Simulation summary

1. a-Sb19Si18Te63: r2SCAN+rVV10 (remark: a learned potential made the glass) lattice vibrational entropy at 300 K 5.46 k_B per atom, zero point energy EZP 24.4 meV per atom